Simulation summary

Within r²SCAN+SOC, Bi4As2S3 (space group #164) (remark: The undoped crystal's own electrons and holes change the coefficient by 10 μV/K or more up to 10¹⁹ per cm³ at 300 K, up to 10²⁰ at 600 K and up to 10²⁰ at 900 K, and the second set's often at heavier doping and lower temperature too. Those values hang on the gap, and on giving electrons and holes the same relaxation time. r2SCAN usually makes a gap too narrow. HSE06 gives these bands a gap of 0.10 eV) is found to have an intrinsic thermopower at 300 K of 49 μV/K.
Within r²SCAN, Ca2PdAl3 (space group #194) is found to have an ωp of 3.81 eV, a square root of the mean-square Fermi velocity of 5.55 ×10⁵ m/s, a product of resistivity and mean free path of 19.7 ×10⁻¹⁶ Ω m², a minimum plasma frequency of 3.33 eV, a largest principal plasma frequency of 4.02 eV and an electrical resistivity times electron mean free path (ρ·λ) for transport along the best axis of 18.8 ×10⁻¹⁶ Ω m².